## Pt7Cu2 [P-31m]
r2SCAN results
colour CIELAB (L*): 88
colour CIELAB (a*): 1
colour CIELAB (b*): 4
colour CIELAB (C*): 4

## Zn2RuSc [I4/mmm]
r2SCAN results
colour CIELAB (L*): 76
colour CIELAB (a*): -2
colour CIELAB (b*): -7
colour CIELAB (C*): 7

## Sr2IrGe2 [C2/m]
r2SCAN results
colour CIELAB (L*): 72
colour CIELAB (a*): -2
colour CIELAB (b*): 3
colour CIELAB (C*): 4

## Al3Y3Ge2 [Cmcm]
r2SCAN results
colour CIELAB (L*): 77
colour CIELAB (a*): 1
colour CIELAB (b*): 1
colour CIELAB (C*): 2